{"formula": "a-LaO (atomic ratio La:O = 40:60)", "case": "fluorine-for-oxygen substitution, site mean, ε_F = ε_VBM, chemical potentials taken from the total energies of the F2 and O2 molecules", "xc": "r²SCAN", "remark": "the same calculation in HSE06 failed its lab check; a learned potential made the glass", "defect formation enthalpy in charge state +1 [eV]": -3.15, "defect formation enthalpy in charge state 0 [eV]": 0.08, "defect formation enthalpy in charge state -1 [eV]": 3.52}
{"formula": "a-AlSiO (atomic ratio Al:Si:O = 25:12.5:62.5)", "case": "interstitial carbon, site-averaged, E_F at VBM, referenced to graphite", "xc": "r²SCAN", "remark": "the same calculation in HSE06 failed its lab check; a learned potential made the glass", "defect formation enthalpy in charge state +2 [eV]": 0.22, "defect formation enthalpy in charge state +1 [eV]": 2.48, "defect formation enthalpy in charge state 0 [eV]": 4.20, "defect formation enthalpy in charge state -1 [eV]": 7.17, "defect formation enthalpy in charge state -2 [eV]": 10.84}
{"formula": "a-AlO (atomic ratio Al:O = 40:60)", "case": "selenium-for-oxygen substitution, averaged over sites, E_F = E_VBM, μ referenced to trigonal Se and molecular O2", "xc": "r²SCAN", "remark": "the same calculation in HSE06 failed its lab check; a learned potential made the glass", "defect formation enthalpy in charge state +2 [eV]": 3.72, "defect formation enthalpy in charge state +1 [eV]": 4.73, "defect formation enthalpy in charge state 0 [eV]": 5.64, "defect formation enthalpy in charge state -1 [eV]": 10.33}
{"formula": "SrO", "case": "Schottky pair, rock-salt", "xc": "HSE06", "remark": "not checked against measurements", "E_form for widely separated, fully ionized defects [eV]": 4.81}
{"formula": "amorphous Hf2Si2O5N2", "case": "interstitial H, mean over sites, Fermi level at the valence band's top, against H2 molecules", "xc": "HSE06", "remark": "this method failed its lab check in oxides; a learned potential made the glass", "defect formation enthalpy in charge state +1 [eV]": -2.43, "defect formation enthalpy in charge state -1 [eV]": 3.36}
{"formula": "a-TeO (atomic ratio Te:O = 33.3:66.7)", "case": "fluorine-for-oxygen substitution, site mean, ε_F = ε_VBM, chemical potentials taken from the total energies of the F2 and O2 molecules", "xc": "HSE06", "remark": "this method failed its lab check; a learned potential made the glass", "defect formation enthalpy in charge state +1 [eV]": -3.02, "defect formation enthalpy in charge state 0 [eV]": -0.06}
{"formula": "a-GeO (atomic ratio Ge:O = 33.3:66.7)", "case": "interstitial sodium, site-averaged value, E_F = E_v, μ(Na) = E(bcc Na) per atom", "xc": "r²SCAN", "remark": "the same calculation in HSE06 failed its lab check; a learned potential made the glass", "defect formation enthalpy in charge state +1 [eV]": -5.31}
{"formula": "a-AlHfO (atomic ratio Al:Hf:O = 25:12.5:62.5)", "case": "beryllium-for-aluminum substitution, averaged over sites, E_F = E_VBM, μ_Be from hcp Be and μ_Al from fcc Al", "xc": "r²SCAN", "remark": "the same calculation in HSE06 failed its lab check; a learned potential made the glass", "defect formation enthalpy in charge state 0 [eV]": 3.80, "defect formation enthalpy in charge state -1 [eV]": 4.12}
{"formula": "a-InGaZnO (atomic ratio In:Ga:Zn:O = 14.3:14.3:14.3:57.1)", "case": "arsenic-for-gallium substitution, ⟨E_f⟩ over sites, E_F = 0 relative to VBM, elemental references b-As (black) and α-Ga", "xc": "r²SCAN", "remark": "the same calculation in HSE06 failed its lab check; a learned potential made the glass; only 3 of 6 sites gave a value", "defect formation enthalpy in charge state -1 [eV]": 5.06}
{"formula": "a-ZrO (atomic ratio Zr:O = 33.3:66.7)", "case": "interstitial chlorine, avg. over sites, E_F = 0 at the VBM, Cl2 molecule reference", "xc": "HSE06", "remark": "this method failed its lab check; a learned potential made the glass", "defect formation enthalpy in charge state +1 [eV]": -0.28, "defect formation enthalpy in charge state 0 [eV]": 1.89, "defect formation enthalpy in charge state -1 [eV]": 3.26}
{"formula": "a-LaAlO (atomic ratio La:Al:O = 20:20:60)", "case": "phosphorus-for-aluminum substitution, site-averaged, E_F at the VBM, relative to black P and fcc Al", "xc": "r²SCAN", "remark": "the same calculation in HSE06 failed its lab check; a learned potential made the glass", "defect formation enthalpy in charge state +2 [eV]": -1.99, "defect formation enthalpy in charge state +1 [eV]": 1.78, "defect formation enthalpy in charge state 0 [eV]": 3.67, "defect formation enthalpy in charge state -1 [eV]": 7.69}
{"formula": "a-GaO (atomic ratio Ga:O = 40:60)", "case": "interstitial fluorine, avg. over sites, E_F = 0 at the VBM, F2 molecule reference", "xc": "r²SCAN", "remark": "the same calculation in HSE06 failed its lab check; a learned potential made the glass", "defect formation enthalpy in charge state 0 [eV]": -0.98, "defect formation enthalpy in charge state -1 [eV]": -0.68}
{"formula": "a-SnO (atomic ratio Sn:O = 33.3:66.7)", "case": "interstitial lithium, site-averaged value, E_F = E_v, μ(Li) = E(bcc Li) per atom", "xc": "r²SCAN", "remark": "the same calculation in HSE06 failed its lab check; a learned potential made the glass", "defect formation enthalpy in charge state +1 [eV]": -4.39}